When the silver(111)/aluminum fluoride (01−12) (rhombohedral trifluoride type) interface is calculated with r2SCAN+rVV10 (remark: this method failed a lab check: a work of adhesion's change between two substrates), the work of separation is 0.34 J/m², the work of adhesion (at most twice the metal's surface energy) is 0.34 J/m² and the contact angle is 136 degrees.
We ran r²SCAN on SrAu$_{3}$Si (space group P4/nmm) and found that its volume is 21.4 Å³ per atom.
We ran PET-OMAD-S (machine-learned potential) on In$_{5}$GaAs$_{2}$Sb$_{4}$ (space group C2) (+4.5% biaxial strain in the (001) plane, other dimensions held) and found that its lowest optical phonon at the zone centre (negative if imaginary) is 45.40 cm⁻¹.
We ran a dielectric-dependent hybrid+SOC on β-In0.25Ga1.75O3/β-Al0.5In0.25Ga1.25O3 on β-Al0.5In0.25Ga1.25O3(001) (remark: this method failed a lab check: barrier for holes) and found that its hole barrier from the first layer into the second is -0.0513 eV.
We ran SevenNet-0 (machine-learned potential) on Al$_{2}$Si$_{2}$O$_{7}$ (space group C2/m) (remark: without LO-TO splitting) and found that its highest zone-center phonon frequency is 1238 cm⁻¹.
We ran r²SCAN on Ni$_{2}$ZnAl (space group Fm-3m) and found that its colour CIELAB (L*) is 76, its colour CIELAB (a*) is -1, its colour CIELAB (b*) is 16 and its colour CIELAB (C*) is 16.
We ran r2SCAN+DMFT at 600 K with a fixed double counting on Heusler Co$_{2}$FeGa (double counting: fixed, bands: r2scan, kelvin: 600) and found that its magnetic ions' share of the states at the poorer edge of the gap by DMFT, taken as 0 if there is no gap or a wide band sets it is 0.00 % and its mean lasting moment of the Fe atoms by DMFT is 2.61 μB.
We ran r²SCAN on the (100) facet of BaAgSF (space group P4/nmm) (4.2 Å film) and found that its surface ionization energy is 4.34 eV.
We ran r²SCAN on V$_{2}$WB$_{6}$ (space group P6/mmm) and found that its nearest neighbours (B–B) is 1.70 Å, its nearest neighbours (V–B) is 2.32 Å and its nearest neighbours (W–B) is 2.34 Å.
We ran r²SCAN on Cs$_{2}$TiOF$_{4}$ (space group Cmcm) (remark: without LO-TO splitting) and found that its highest zone-center phonon frequency is 938 cm⁻¹.
When CsRbK$_{2}$I$_{4}$ (space group P2/m) (at 4 GPa) is calculated with r2SCAN+D3(BJ)-ATM, the volume is 39.5 Å³ per atom.
We ran r²SCAN on LaNiPtAl5 (space group Imm2) and found that its plasma frequency is 4.82 eV, its rms Fermi velocity is 7.46 ×10⁵ m/s, its resistivity times mean free path is 16.5 ×10⁻¹⁶ Ω m², its lowest plasma frequency is 4.34 eV, its highest plasma frequency is 5.15 eV and its resistivity times mean free path along best axis is 14.0 ×10⁻¹⁶ Ω m².